Simulation summary

| Formula | Symmetry | Theory | Result |
|---|---|---|---|
| NbMoN2 | P3m1 | PET-OMat-S (machine-learned potential) | unit cell volume (Z = 1) 50.88 Å³ |
| PbSnO2 | P21/m | LDA | unit cell volume 146.0 Å³; number of atoms in the cell 8 |
| Sb3AlSe2S2Te2 | Cm | PET-OMat-S+D3(BJ) (machine-learned potential) | unit cell volume (Z = 2) 530.7 Å³ |
| hexagonal La2O3 | P-3m1 | PBE | unit cell volume 83.20 Å³; number of formula units Z 1; volume per atom 16.64 Å³ |